Computed values

| Formula | Space group | Theory | Remark | Result |
|---|---|---|---|---|
| NaC5H2O5N3·2H2O | P21/m | HSE06 hybrid DFT | - | magnetic moment 0.00 μB/formula unit |
| strontium aluminate (SrAl2O4) | I-4 | r2SCAN meta-GGA | - | magnetic moment 0.00 μB/formula unit |
| SrMnO2 | Cmc21 | r2SCAN+U | - | net magnetic moment 0.00 μB/formula unit |
| NpCuAsO | P4/nmm | DFT (PBEsol) | another spin order may be lower | total magnetic moment 3.09 μB per formula unit |
| SrIrGe3 | I4mm | r2SCAN meta-GGA | - | magnetic moment 0.00 μB per formula unit |
| CsLuS2 | R-3m | r2SCAN+rVV10 | - | magnetic moment per formula unit 0.00 μB |
| GeSi2S6 | C2/c | r2SCANh | - | total magnetic moment per formula unit 0.00 μB |
| Cu5O8 | I-4m2 | r2SCAN meta-GGA | - | net magnetic moment 0.00 μB/formula unit |
| RbNp2F8 | C2/m | r2SCAN+U | - | magnetic moment 0.00 μB per formula unit |
| PbY4Ge3O14 | R-3m | r2SCAN meta-GGA | - | total magnetic moment 0.00 μB per formula unit |
| Ca2H3Br | P63/mmc | r2SCAN meta-GGA | - | net magnetic moment 0.00 μB per formula unit |
| Ti8Si16O47S | P1 | r2SCANh | - | magnetic moment 0.00 μB per formula unit |
| Fe8Si | I4/mmm | DFT (PBEsol) | doubtful | magnetic moment per formula unit 1.56 μB |
| LiSrB3S6 | Cc | r2SCAN+rVV10 | - | total magnetic moment 0.00 μB/formula unit |
| Na2Li2IrO4 | C2/m | HSE06 hybrid DFT | - | magnetic moment 1.00 μB/formula unit |
| Fe2CuGe2 | Pmma | DFT (PBE) | - | total spin moment per formula unit 0.00 μB |
| pyrite-type CdSe2 | - | r2SCAN+rVV10 | - | total magnetic moment 0.00 μB per formula unit |
| MnFeAlGaF10 | Cm | PBE+U | another spin order may be lower | total magnetic moment 9.00 μB/formula unit |
| Ag3Cr2O8 | P21/c | r2SCAN meta-GGA | - | total magnetic moment per formula unit 0.00 μB |
| AuFeClBr3 | P1 | r2SCAN+D3(BJ) | - | magnetic moment 0.00 μB per formula unit |
| Mn2CAs2O2 | C2/m | rev-vdW-DF2 | - | total magnetization per formula unit 0.00 μB |
| Lu24Cu7FeO48 | P-1 | r2SCAN+U | the magnetic order is undecided | magnetic moment per formula unit 3.00 μB |
| RbTbS2 | R-3m | r2SCAN meta-GGA | other calculations of this phase find no net moment | total magnetic moment 6.0 μB per formula unit |
| La7Ni8InO16(O2)8 | P1 | r2SCAN+U | - | magnetic moment 0.00 μB/formula unit |
| RuIr3Co | C2/m | vdW-DF2 | - | total spin moment 1.74 μB/formula unit |
| Ba(H2O2)2(O2) | C2/c | r2SCAN meta-GGA | - | total spin moment per formula unit 0.00 μB |
| Y3AgSiSe7 | R3 | r2SCAN+rVV10 | - | magnetic moment 0.00 μB per formula unit |
| CaCd2BeO4 | I-42m | r2SCAN meta-GGA | - | magnetic moment per formula unit 0.00 μB |
| Cd2PdO4 | Pbam | r2SCAN meta-GGA | - | net magnetic moment 0.00 μB/formula unit |
| Sm2Tc3Si4 | P21/c | r2SCAN meta-GGA | 4f moments left out | total magnetization per formula unit 0.00 μB |
| Ta3W2B12 | R-3m | r2SCAN meta-GGA | - | total spin moment 0.00 μB/formula unit |
| Hf2ZrO6 | Pca21 | r2SCAN meta-GGA | - | total spin moment 0.00 μB per formula unit |